First-principles data

* Ta0.722Cr0.278Si2 [P6222, no. 180], random mixed crystal: r²SCAN alloy mixing energy E_mix 51.6 meV atom⁻¹, regular solution parameter Ω 0.771 eV per shared site, net spin magnetization 0.01 μB per atom, crystallographic density Dx 8.10 g/cm^3, (V − V_Vegard)/V_Vegard 1.3 %
* V1.875Ru0.125O5 [Pmmn, no. 59], random mixed crystal: r2SCAN+rVV10 alloy mixing energy E_mix 11.8 meV atom⁻¹, regular solution parameter Ω 0.702 eV per shared site, crystallographic density Dx 3.62 g/cm^3, (V − V_Vegard)/V_Vegard -0.1 %
* LaCo0.5Ru0.5Si [P4/nmm, no. 129], random mixed crystal: r2SCAN+rVV10 alloy mixing energy E_mix 8.3 meV atom⁻¹, regular solution parameter Ω 0.100 eV per shared site, net spin magnetization 0.00 μB per atom, crystallographic density Dx 6.72 g/cm^3, (V − V_Vegard)/V_Vegard -0.7 %
* Ge0.75Pt0.25O2 [P42/mnm, no. 136], random mixed crystal: r²SCAN alloy mixing energy E_mix 2.8 meV atom⁻¹, regular solution parameter Ω 0.045 eV per shared site, net spin magnetization 0.00 μB per atom, crystallographic density Dx 7.70 g/cm^3, (V − V_Vegard)/V_Vegard 0.3 %
* Al0.733Mn0.267As [F-43m, no. 216], random mixed crystal: r²SCAN alloy mixing energy E_mix 32.0 meV atom⁻¹, regular solution parameter Ω 0.327 eV per shared site, net spin magnetization 0.53 μB per atom, crystallographic density Dx 3.94 g/cm^3, (V − V_Vegard)/V_Vegard 0.1 %
* Pb0.238Ti0.762O2 [P42/mnm, no. 136], random mixed crystal: r²SCAN alloy mixing energy E_mix 38.7 meV atom⁻¹, regular solution parameter Ω 0.641 eV per shared site, crystallographic density Dx 5.77 g/cm^3, (V − V_Vegard)/V_Vegard 0.7 %
* Y0.5Sc0.5Ni4As2 [P42/mnm], random alloy: r²SCAN alloy mixing energy E_mix 0.7 meV atom⁻¹, regular solution parameter Ω 0.019 eV per shared site, crystallographic density Dx 7.93 g/cm^3, (V − V_Vegard)/V_Vegard 0.0 %
* Nb0.222Cr0.778Si2 [P6222, no. 180], random mixed crystal: r²SCAN alloy mixing energy E_mix 59.9 meV atom⁻¹, regular solution parameter Ω 1.041 eV per shared site, net spin magnetization 0.06 μB per atom, crystallographic density Dx 5.27 g/cm^3, (V − V_Vegard)/V_Vegard 1.0 %
* Ga0.1In0.9TaO4 [P2/c], random alloy: r²SCAN alloy mixing energy E_mix 5.2 meV atom⁻¹, regular solution parameter Ω 0.344 eV per shared site, crystallographic density Dx 8.24 g/cm^3, (V − V_Vegard)/V_Vegard 0.0 %
* Ni3Si0.25Ga0.75 [Pm-3m], random alloy: r²SCAN alloy mixing energy E_mix 1.3 meV atom⁻¹, regular solution parameter Ω 0.029 eV per shared site, net spin magnetization 0.20 μB per atom, crystallographic density Dx 8.96 g/cm^3, (V − V_Vegard)/V_Vegard 0.0 %
* Cu0.125Ag0.875AlTe2 [I-42d, no. 122], random mixed crystal: r2SCAN+rVV10 alloy mixing energy E_mix 3.0 meV atom⁻¹, regular solution parameter Ω 0.108 eV per shared site, crystallographic density Dx 5.35 g/cm^3, (V − V_Vegard)/V_Vegard 0.0 %
* LuV0.5P0.5O4 [I41/amd], random alloy: r²SCAN alloy mixing energy E_mix 4.0 meV atom⁻¹, regular solution parameter Ω 0.097 eV per shared site, crystallographic density Dx 6.40 g/cm^3, (V − V_Vegard)/V_Vegard 0.1 %
* Hg0.629Cd0.371Te [F-43m, no. 216], random mixed crystal: r2SCAN+rVV10 alloy mixing energy E_mix 3.6 meV atom⁻¹, regular solution parameter Ω 0.031 eV per shared site, crystallographic density Dx 7.07 g/cm^3, (V − V_Vegard)/V_Vegard -0.1 %
* AlN0.933Sb0.067 [P63mc, no. 186], random mixed crystal: r²SCAN alloy mixing energy E_mix 195.5 meV atom⁻¹, regular solution parameter Ω 6.284 eV per shared site, crystallographic density Dx 3.56 g/cm^3, (V − V_Vegard)/V_Vegard -0.5 %
* Al0.938Ti0.062N [P63mc, no. 186], random mixed crystal: r²SCAN alloy mixing energy E_mix 52.9 meV atom⁻¹, regular solution parameter Ω 1.804 eV per shared site, net spin magnetization 0.03 μB per atom, crystallographic density Dx 3.33 g/cm^3, (V − V_Vegard)/V_Vegard 0.7 %
* GaSb0.111As0.889 [F-43m, no. 216], random mixed crystal: r2SCAN+rVV10 alloy mixing energy E_mix 10.7 meV atom⁻¹, regular solution parameter Ω 0.217 eV per shared site, crystallographic density Dx 5.38 g/cm^3, (V − V_Vegard)/V_Vegard 0.0 %
* In0.625Ga0.375Se [P63/mmc], random alloy: r2SCAN+rVV10 alloy mixing energy E_mix 12.2 meV atom⁻¹, regular solution parameter Ω 0.104 eV per shared site, crystallographic density Dx 5.30 g/cm^3, (V − V_Vegard)/V_Vegard 0.2 %
* Cu0.746Al0.254 [Fm-3m, no. 225], random mixed crystal: r²SCAN alloy mixing energy E_mix -128.6 meV atom⁻¹, regular solution parameter Ω -0.679 eV per shared site, crystallographic density Dx 7.38 g/cm^3, (V − V_Vegard)/V_Vegard -2.2 %
* BaMo0.25Zr0.75O3 [Pm-3m, no. 221], random mixed crystal: r2SCAN+U alloy mixing energy E_mix -1.5 meV atom⁻¹, regular solution parameter Ω -0.040 eV per shared site, net spin magnetization 0.00 μB per atom, crystallographic density Dx 6.33 g/cm^3, (V − V_Vegard)/V_Vegard 0.3 %
* SrGdYO4 [Pnma, no. 62], random mixed crystal: r²SCAN alloy mixing energy E_mix 1.0 meV atom⁻¹, regular solution parameter Ω 0.014 eV per shared site, net spin magnetization 0.00 μB per atom, crystallographic density Dx 6.34 g/cm^3, (V − V_Vegard)/V_Vegard 0.0 %
* GdV0.5Al0.5O3 [Pnma], random alloy: r2SCAN+U alloy mixing energy E_mix 10.2 meV atom⁻¹, regular solution parameter Ω 0.205 eV per shared site, net spin magnetization 1.20 μB per atom, crystallographic density Dx 7.40 g/cm^3, (V − V_Vegard)/V_Vegard 0.2 %
* Bi1.733Ga0.267Te3 [R-3m, no. 166], random mixed crystal: r2SCAN+rVV10 alloy mixing energy E_mix 6.6 meV atom⁻¹, regular solution parameter Ω 0.144 eV per shared site, crystallographic density Dx 7.30 g/cm^3, (V − V_Vegard)/V_Vegard 2.7 %
* Mg0.75Cu0.25WO4 [P2/c, no. 13], random mixed crystal: r²SCAN alloy mixing energy E_mix 5.9 meV atom⁻¹, regular solution parameter Ω 0.188 eV per shared site, crystallographic density Dx 7.15 g/cm^3
* W0.641Hf0.359S2 [R3m], random alloy: r2SCAN+rVV10 (remark: The semilocal gap was 0.06 eV narrower at other k-points than at the end members' valleys, so the gap is too wide by about that) alloy mixing energy E_mix 80.6 meV atom⁻¹, regular solution parameter Ω 1.051 eV per shared site, crystallographic density Dx 7.05 g/cm^3, (V − V_Vegard)/V_Vegard -1.1 %